Q: What does LDA give for ZrBi in Cmcm?
A: The total spin moment is 0.00 μB/formula unit.

Task: estimate the r²SCAN result for hexagonal Lu₂NiGe₃ (lutetium nickel germanide) in P6/mmm, No. 191.
Answer: total spin moment 0.00 μB/formula unit

Q: What does HSE06 give for rhombohedral Ca₃WO₆ (calcium tungsten oxide) in R3, No. 146?
A: The total spin moment is 0.00 μB/formula unit.

Task: estimate the r²SCAN result for MnPd2Li in Fm-3m.
Answer: total spin moment 4.63 μB/formula unit

Q: What does r²SCAN give for Sc2WCo5B2 in P4/mbm?
A: The total spin moment is 3.09 μB/formula unit.

Task: estimate the r²SCAN result for tetragonal CoFe₃S₄ (cobalt iron sulfide) in P4̄2m, No. 111.
Answer: total spin moment 0.00 μB/formula unit

Q: What does r²SCAN give for rhombohedral intermetallic Co₃Ni₃Cu in R3̄m, No. 166 (remark: the magnetic order is undecided)?
A: The total spin moment is 0.00 μB/formula unit.

Task: estimate the r²SCAN result for orthorhombic TiMoGe (titanium molybdenum germanide) in Pnma, No. 62.
Answer: total spin moment 0.00 μB/formula unit